{"compound": "Ca2CuGa3", "space_group": "Cm, monoclinic", "method": "r²SCAN", "C46 [GPa]": 12.1}
{"compound": "Pd5GeAs", "space_group": "P4/mmm", "method": "r²SCAN", "C11 [GPa]": 212, "C12 [GPa]": 150, "C13 [GPa]": 143, "C33 [GPa]": 199, "C44 [GPa]": 53.0, "C66 [GPa]": 54.7}